First-principles data

Within DFT (r2SCAN), AlNa3As2 (space group Ibam) is found to have a vibrational free energy at 50 K of 30 meV per atom, a vibrational free energy at 100 K of 25 meV per atom, a vibrational free energy at 200 K of 5 meV per atom, a vibrational free energy at 298 K of -26 meV per atom, a vibrational free energy at 600 K of -166 meV per atom and a vibrational free energy at 1000 K of -409 meV per atom. Al6NaRb2F21 (space group C2) was studied in hybrid DFT (HSE06), where its theoretical minimum vertical gap between the valence and conduction bands equals 9.57 eV and its bandgap calculated with spin–orbit coupling (SOC) equals 9.57 eV. Within r2SCAN+U, InCu2AgF8 (space group I-4) is found to have a volume magnetization μ0M of 0.15 T. Within MACE-MPA-0 (machine-learned potential), CuLi7 (space group Fmmm) (constrained to the Au7Cu lattice) is found to have a G_Hill of 6.03 GPa, a modulus of elasticity (Hill average) of 16.47 GPa, a Voigt-Reuss-Hill Poisson ratio ν_VRH of 0.364, a vL (polycrystal) of 4.607 km/s, an isotropic aggregate VS of 2.127 km/s and a θD^el of 275.1 K. BiPtBaSb (space group Cmcm) was studied in r2SCAN+rVV10, where its elastic modulus c44 equals 18.4 GPa, its elastic modulus c55 equals 26.9 GPa and its elastic modulus c66 equals 25.5 GPa. Within r2SCAN+rVV10, Ba2PbO4(001) on hexagonal BN(0001) is found to have a work per unit area to separate the interface into two free surfaces of 0.40 J m-2, a shortest nearest-neighbour distance across the interface of 2.92 Å and an interfacial dipole shift of -0.09 eV. Within PET-MAD-S 1.6 (machine-learned potential), K2CaCdSb2 (space group P-4m2) is found to have a lowest optical phonon frequency at Γ (imaginary shown as negative) of 70.94 cm-1. Within DFT (r2SCAN), Sn12Ni4La (space group Im-3) is found to have a shear elastic modulus of 31.8 GPa, an E of 84.2 GPa, a Poisson's ratio ν of 0.33, a density ρ of 7.71 g/cm³, a modulus of hydrostatic compression of 80.5 GPa and a universal anisotropy index (5G_V/GR + KV/KR − 6) of 0.82. Within r2SCAN+rVV10, chalcopyrite cadmium silicon phosphide is found to have an enthalpy of formation of -0.28 eV/atom. When CdSiP2 (I-42d) is measured, the formation enthalpy is -108.8 kJ/mol, or -0.2819 eV/atom. Ni2CoZr (space group P4/mmm) was studied in DFT (r2SCAN), where its net magnetic moment μ equals 0.19 Bohr magnetons per atom. Within r2SCAN+U, Fe3O2F4 (space group Cmmm) is found to have an electron DOS mass mde of 14 m_0, an effective density of states in the conduction band at room temperature of 1.3e+21 cm^-3, an energy difference from the first conduction band to the next with the same spin of 0.00 eV, a separation between Ec↑ and Ec↓ of 0.58 eV, an effective mass of a hole (m*h) of 10 m_0 and a hole DOS effective mass of 12 m_0. Within r2SCAN+rVV10, AsTeSe4 (space group C2/m) is found to have an elastic modulus c44 of 26.4 GPa, an elastic modulus c55 of 11.3 GPa, an elastic modulus c66 of 6.4 GPa, an elastic modulus c15 of -0.7 GPa, an elastic modulus c25 of 1.4 GPa and an elastic modulus c35 of -12.2 GPa.